DFT results

Crystal, Space group, System, Functional, Remark, Result
β-yttrium pyrosilicate, "C2/m, No. 12", "bromine at the oxygen position (Br_O) (site 1 of 3), 1 in 21", SCAN, -, net spin magnetic moment per cell 1 μ_B; max. atomic spin moment m_s 0.143 μ_B
wurtzstannite copper zinc germanium sulfide, -, "chlorine at the sulfur position (Cl_S) (site 1 of 3), 1 in 16", r2SCAN+D3(BJ), -, net spin magnetic moment per cell 1 μ_B; max. atomic spin moment m_s 0.195 μ_B
K2NiF4-type Rb2NiF4, -, "neutral rubidium vacancy (V_Rb), 28-atom cell", DFT-PBEsol, doubtful, net spin magnetic moment per cell 0.057 μ_B; max. atomic spin moment m_s 1.673 μ_B
Mg7CoGe6O21, "R-3, No. 148", middle pair, DFT (r2SCAN), -, net spin magnetic moment per cell 10 μ_B; max. atomic spin moment m_s 3.229 μ_B; pair interaction energy E_int (negative values indicate attraction) -0.005 eV
AlPS3Se, "P1, No. 1", "bromine at the sulfur position (Br_S) (site 2 of 3), 1 in 18", rev-vdW-DF2, -, net spin magnetic moment per cell 1 μ_B; max. atomic spin moment m_s 0.222 μ_B
HgZn5S4Se2, "P3m1, No. 156", "arsenic at the sulfur position (As_S) (site 1 of 4), 1 in 16", N12, "doubtful: the moment doesn't fit the electron count, so bands are partly filled on this k-mesh", net spin magnetic moment per cell 0.538 μ_B; max. atomic spin moment m_s 0.092 μ_B
La3Mn2Sb3O14, R-3m, "Fe substituting for Mn (8-fold site), 1 in 4", DFT-PBEsol, -, net spin magnetic moment per cell 19.02 μ_B; max. atomic spin moment m_s 4.230 μ_B
B20 cobalt monosilicide, -, "cadmium at the silicon position (Cd_Si), 1 in 16", GAM, "doubtful: the moment doesn't fit the electron count, so bands are partly filled on this k-mesh", net spin magnetic moment per cell 0.602 μ_B; max. atomic spin moment m_s 0.089 μ_B